{"formula": "Ag3Mn(IO3)6", "sg": "P-1", "xc": "r2SCAN", "formation enthalpy [eV/atom]": -0.46}